{"formula": "Ca2NiSe", "sg": "Cmcm", "xc": "r²SCAN", "conventional cell volume [Å³]": 396.8, "number of atoms in the cell": 16}
{"formula": "Mg2SiO4 (dimagnesium silicate)", "sg": "P-3m1", "xc": "rMS-RPBEl", "conventional cell volume [Å³]": 152.0, "number of atoms in the cell": 14, "volume per atom [Å³]": 10.86}
{"formula": "magnesium aluminum gallium selenide (Mg3AlGaSe6)", "sg": "R3m", "xc": "MACE-MPA-0 (machine-learned potential)", "conventional cell volume (hexagonal axes) [Å³]": 836.0, "number of formula units Z": 3, "volume per atom [Å³]": 25.33}
{"formula": "aluminum tantalum niobium oxide (Al7Ta16NbO48)", "sg": "Fmmm", "xc": "r²SCAN", "conventional cell volume [Å³]": 3133, "number of formula units Z": 4}
{"formula": "V2S5 (divanadium pentasulfide)", "sg": "I4/mmm", "xc": "PET-OMat-S (machine-learned potential)", "conventional cell volume [Å³]": 414.9, "number of atoms in the cell": 14}
{"formula": "MoReS2Se2", "sg": "P3m1", "xc": "LDA", "conventional cell volume [Å³]": 107.7, "number of formula units Z": 1, "volume per atom [Å³]": 17.95}
{"formula": "SiP (silicon monophosphide)", "sg": "P-3m1", "xc": "r²SCAN+rVV10", "conventional cell volume (4 atoms) [Å³]": 82.95}
{"formula": "AlGaTeS2", "sg": "Cmc21", "xc": "HSE06+D3", "conventional cell volume (Z = 4) [Å³]": 432.6, "volume per atom [Å³]": 21.63}
{"formula": "Sr2PtCuAs2", "sg": "P-6m2", "xc": "PBEsol", "conventional cell volume [Å³]": 135.1, "number of atoms in the cell": 6}
{"formula": "Pm2MgSe4", "sg": "Fd-3m", "xc": "r²SCAN+rVV10", "conventional cell volume [Å³]": 1649, "number of atoms in the cell": 56}
{"formula": "LaIn3", "sg": "Pm-3m", "xc": "PBE", "conventional cell volume [Å³]": 110.3, "number of formula units Z": 1, "volume per atom [Å³]": 27.58}
{"formula": "Sr2N2S", "sg": "P42/mmc", "xc": "r²SCAN", "conventional cell volume (20 atoms) [Å³]": 408.0}